- tetragonal PtRh4 (#87): PBEsol+DMFT largest paramagnetic-state d-shell local moment at long times 0.139 Bohr magnetons, maximum short-time (τ = 0) d-shell moment 1.319 Bohr magnetons, quasiparticle mass enhancement factor m*/mb 1.200
- cubic perovskite SrFeO3: PBEsol+DMFT largest paramagnetic-state d-shell local moment at long times 3.699 Bohr magnetons, maximum short-time (τ = 0) d-shell moment 3.866 Bohr magnetons
- orthorhombic SrFe2OSe2 (#59), Na incorporated on the Sr sublattice (Na(Sr)), substituted fraction x = 1/4: PBEsol+DMFT (remark: not the ground state) largest paramagnetic-state d-shell local moment at long times 3.870 Bohr magnetons, maximum short-time (τ = 0) d-shell moment 3.913 Bohr magnetons
- Mn3PO7 (R3m): PBEsol+DMFT largest paramagnetic-state d-shell local moment at long times 3.848 Bohr magnetons, maximum short-time (τ = 0) d-shell moment 3.927 Bohr magnetons
- tetragonal HfNb2WN2 (#99), neutral Nb-site vacancy (V(Nb)) (site 1 of 2), supercell size: 24 atoms: PBEsol+DMFT largest paramagnetic-state d-shell local moment at long times 0.128 Bohr magnetons, maximum short-time (τ = 0) d-shell moment 1.734 Bohr magnetons
- trigonal Co7Ge3Si (#156), Fe incorporated on the Co sublattice (Fe(Co)) (next to 6 Co, 2 Ge and 3 Si), substituted fraction x = 1/21: PBEsol+DMFT largest paramagnetic-state d-shell local moment at long times 0.915 Bohr magnetons, maximum short-time (τ = 0) d-shell moment 1.921 Bohr magnetons
- rhombohedral NiCo2CuAl4 (#166): PBEsol+DMFT largest paramagnetic-state d-shell local moment at long times 0.233 Bohr magnetons, maximum short-time (τ = 0) d-shell moment 1.319 Bohr magnetons, quasiparticle mass enhancement factor m*/mb 1.387
- tetragonal MoMn2Al5 (#139): PBEsol+DMFT largest paramagnetic-state d-shell local moment at long times 2.045 Bohr magnetons, maximum short-time (τ = 0) d-shell moment 2.617 Bohr magnetons